GaTi₈Sb₂ in C2/m | r2SCAN | abs(CQ) for Sb 80.1 MHz | Sb NQR frequency ν_NQR (highest line) 23.8 MHz
TaAuS₂ in P6₃/mmc | r2SCAN | abs(CQ) for S 10.0 MHz | S NQR frequency ν_NQR (highest line) 5.00 MHz
CoMg₁₄CaO₁₆ in Pmmm | r2SCAN+U | abs(CQ) for Co 105 MHz | Co NQR frequency ν_NQR (highest line) 21.8 MHz
YSrLiS₃ in C2/m | r2SCAN | abs(CQ) for Sr 24.2 MHz | Sr NQR frequency ν_NQR (highest line) 4.03 MHz | electric field gradient Vzz at Y -1.01 ×10²¹ V/m² | asymmetry parameter η of the Y EFG tensor 0.28
CaPdGa2Ge in Imm2 | r2SCAN | abs(CQ) for Pd 47.6 MHz | Pd NQR frequency ν_NQR (highest line) 14.2 MHz | electric field gradient Vzz at Ge -2.33 ×10²¹ V/m² | asymmetry parameter η of the Ge EFG tensor 0.87 | abs(CQ) for Ge 11.0 MHz | Ge NQR frequency ν_NQR (highest line) 1.72 MHz
CaO₂ in Immm | r2SCAN | abs(CQ) for O 18.7 MHz | O NQR frequency ν_NQR (highest line) 5.61 MHz
CoCuCsBr₅ in P1̄ | r2SCAN+U+rVV10 | abs(CQ) for Co 12.2 MHz | Co NQR frequency ν_NQR (highest line) 2.57 MHz
Cu₂SrGeP in I4mm | r2SCAN | abs(CQ) for Cu 5.16 MHz | Cu NQR frequency ν_NQR (highest line) 2.66 MHz | electric field gradient Vzz at Ge 11.1 ×10²¹ V/m² | asymmetry parameter η of the Ge EFG tensor 0.00 | abs(CQ) for Ge 52.6 MHz | Ge NQR frequency ν_NQR (highest line) 8.77 MHz
TiH₂Cl₃ in P6₃/mmc | r2SCAN+U+rVV10 | abs(CQ) for H 0.225 MHz | H NQR frequency ν_NQR (highest line) 0.169 MHz | electric field gradient Vzz at Cl -6.99 ×10²¹ V/m² | asymmetry parameter η of the Cl EFG tensor 0.28 | abs(CQ) for Cl 13.8 MHz | Cl NQR frequency ν_NQR (highest line) 7.00 MHz
AlIr₂CaSi in P4/nmm | r2SCAN | abs(CQ) for Al 0.646 MHz | Al NQR frequency ν_NQR (highest line) 0.194 MHz | electric field gradient Vzz at Si -2.08 ×10²¹ V/m² | asymmetry parameter η of the Si EFG tensor 0.00
KRu4O8 in I4/m | r2SCAN | abs(CQ) for Ru 105 MHz | Ru NQR frequency ν_NQR (highest line) 29.4 MHz
CsCa(N₃)₃·H₂O in P1̄ | r2SCAN | abs(CQ) for Ca 1.12 MHz | Ca NQR frequency ν_NQR (highest line) 0.229 MHz | electric field gradient Vzz at O -13.9 ×10²¹ V/m² | asymmetry parameter η of the O EFG tensor 0.78 | abs(CQ) for O 8.61 MHz | O NQR frequency ν_NQR (highest line) 2.36 MHz
IrRuNiNb in Pmmm | r2SCAN | abs(CQ) for Ni 4.05 MHz | Ni NQR frequency ν_NQR (highest line) 2.05 MHz | electric field gradient Vzz at Ru 5.95 ×10²¹ V/m² | abs(CQ) for Ru 66.2 MHz | Ru NQR frequency ν_NQR (highest line) 19.1 MHz
PdRh₂Fe in R3̄m | r2SCAN | abs(CQ) for Pd 17.3 MHz | Pd NQR frequency ν_NQR (highest line) 5.19 MHz
Ti3Mn3GeSi2 in P-62m | r2SCAN | abs(CQ) for Mn 12.0 MHz | Mn NQR frequency ν_NQR (highest line) 3.60 MHz | electric field gradient Vzz at Ge -2.21 ×10²¹ V/m² | asymmetry parameter η of the Ge EFG tensor 0.00 | abs(CQ) for Ge 10.5 MHz | Ge NQR frequency ν_NQR (highest line) 1.75 MHz
C₁₀H₉BrRu in P2₁/m | r2SCAN+rVV10 | abs(CQ) for Br 568 MHz | Br NQR frequency ν_NQR (highest line) 284 MHz
CrScPoO₆ in P3̄1c | r2SCAN | abs(CQ) for O 6.25 MHz | O NQR frequency ν_NQR (highest line) 1.67 MHz
BiBa₂Te₄ in C2/m | r2SCAN+rVV10 | abs(CQ) for Bi 161 MHz | Bi NQR frequency ν_NQR (highest line) 26.5 MHz
Gd2O2IBr in P4mm | r2SCAN+rVV10 | abs(CQ) for I 38.1 MHz | I NQR frequency ν_NQR (highest line) 11.4 MHz | electric field gradient Vzz at Br -8.74 ×10²¹ V/m² | asymmetry parameter η of the Br EFG tensor 0.00 | abs(CQ) for Br 65.3 MHz | Br NQR frequency ν_NQR (highest line) 32.6 MHz
MnSr₂Ge₂O₇ in P4̄2₁m | r2SCAN+U | abs(CQ) for Mn 14.4 MHz | Mn NQR frequency ν_NQR (highest line) 4.32 MHz | electric field gradient Vzz at Ge 9.41 ×10²¹ V/m² | asymmetry parameter η of the Ge EFG tensor 0.85 | abs(CQ) for Ge 44.6 MHz | Ge NQR frequency ν_NQR (highest line) 6.97 MHz
ZnCu₂Pt in P4/mmm | r2SCAN | abs(CQ) for Zn 12.7 MHz | Zn NQR frequency ν_NQR (highest line) 3.82 MHz
Bi₂NdO₄Br in P4/mmm | r2SCAN | abs(CQ) for O 4.62 MHz | O NQR frequency ν_NQR (highest line) 1.25 MHz | electric field gradient Vzz at Br 1.64 ×10²¹ V/m² | asymmetry parameter η of the Br EFG tensor 0.00 | abs(CQ) for Br 12.2 MHz | Br NQR frequency ν_NQR (highest line) 6.12 MHz
ScNiAl5 in P4/mmm | r2SCAN | abs(CQ) for Ni 1.31 MHz | Ni NQR frequency ν_NQR (highest line) 0.656 MHz
ScLaGeO₅ in C2/c | r2SCAN | abs(CQ) for Sc 45.3 MHz | Sc NQR frequency ν_NQR (highest line) 9.71 MHz | electric field gradient Vzz at Ge 2.82 ×10²¹ V/m² | asymmetry parameter η of the Ge EFG tensor 0.18 | abs(CQ) for Ge 13.4 MHz | Ge NQR frequency ν_NQR (highest line) 2.22 MHz